Calculations on Sr2ZnO3 (No. 15) with r2SCAN yield a unit cell volume of 723.4 Å³, a number of formula units Z of 8 and a volume per atom of 15.07 Å³.